First-principles data

Formula & Space group & Functional & Remark & B/G ratio & Longitudinal speed of sound [km s⁻¹] & Transverse speed of sound [km s⁻¹] & Debye-averaged speed of sound [km s⁻¹] & Debye temperature θ$_{D}$ [K] & Theoretical minimum κ$_{L}$ [W/(m·K)] \\
\hline
C3H5BrN2O & P21/c & r2SCAN+rVV10 & - & 2.60 & 3.35 & 1.69 & 1.89 & 254 & 0.76 \\
ordered Ni$_{3}$Sn$_{0.25}$Ge$_{0.75}$ & P4/mmm & r²SCAN & metallic, and in good metals electrons carry most of the heat & 2.17 & 5.93 & 3.17 & 3.54 & 468 & 1.3 \\
Sc$_{4}$HfIr$_{5}$ & P4/mmm & r²SCAN & metallic, and in good metals electrons carry most of the heat & 2.25 & 4.71 & 2.49 & 2.78 & 324 & 0.82 \\
Sc6GeC2S3 & C2/m & r²SCAN & metallic, and in good metals electrons carry most of the heat & 1.43 & 7.41 & 4.46 & 4.93 & 574 & 1.4 \\
Y$_{8}$Mg$_{2}$In & C2/m & r²SCAN & metallic, and in good metals electrons carry most of the heat & 1.57 & 4.30 & 2.53 & 2.80 & 269 & 0.54 \\
Ca2GaGe2 & P4/mbm & r²SCAN & metallic, and in good metals electrons carry most of the heat & 1.50 & 4.77 & 2.83 & 3.14 & 331 & 0.73 \\
Co$_{5}$NiGa$_{6}$ & Cmmm & r²SCAN & metallic, and in good metals electrons carry most of the heat & 2.12 & 5.67 & 3.05 & 3.41 & 446 & 1.3 \\
Al$_{7}$BN$_{8}$ & Cm & r²SCAN & - & 1.59 & 11.1 & 6.48 & 7.19 & 1000 & 2.9 \\
Y$_{2}$PdZn & P4/mmm & r²SCAN & metallic, and in good metals electrons carry most of the heat & 2.27 & 4.35 & 2.29 & 2.56 & 273 & 0.63 \\
LaSb$_{3}$Se$_{6}$ & P2$_{1}$/m & r2SCAN+rVV10 & - & 2.39 & 2.91 & 1.51 & 1.69 & 164 & 0.35 \\
Ca$_{2}$ZnRhO$_{6}$ & C2/m & r²SCAN & - & 3.05 & 6.56 & 3.13 & 3.52 & 465 & 1.4 \\
CuGaI$_{4}$ & I-4 & r2SCAN+rVV10 & - & 1.52 & 2.33 & 1.38 & 1.53 & 139 & 0.26 \\
ZrCoNiSn & F-43m & r²SCAN & metallic, and in good metals electrons carry most of the heat & 2.18 & 5.27 & 2.81 & 3.14 & 375 & 0.97 \\
Ca$_{2}$RhIr$_{4}$B$_{4}$ & Fmmm & r²SCAN & metallic, and in good metals electrons carry most of the heat & 1.81 & 5.49 & 3.09 & 3.44 & 427 & 1.1 \\
Ni$_{2}$IrSb$_{6}$ & P-31m & r²SCAN & metallic, and in good metals electrons carry most of the heat & 1.53 & 4.76 & 2.81 & 3.11 & 333 & 0.75 \\
Nb$_{4}$CoRu$_{5}$ & C2/m & r²SCAN & metallic, and in good metals electrons carry most of the heat & 2.60 & 6.00 & 3.03 & 3.39 & 408 & 1.1 \\